Computed values

ordered NbW0.5Mo0.5 (No. 216) by RPA@r²SCAN => ΔEf -0.07 eV atom⁻¹
Tl3UGe2Te6 (No. 12) by r²SCAN+rVV10 => cell volume per atom 32.4 Å^3/atom
Ba3As2P4N8O6 (P-1), +2.4% uniaxial strain along [001] by GGA-PBEsol (remark: without LO-TO splitting) => maximum zone-center phonon frequency (no LO-TO splitting) 1155 cm^-1
KAu3Sn3 (No. 59) by r²SCAN => ⟨q_Bader⟩(K) 0.77 e, ⟨q_Bader⟩(Au) -0.76 e, ⟨q_Bader⟩(Sn) 0.51 e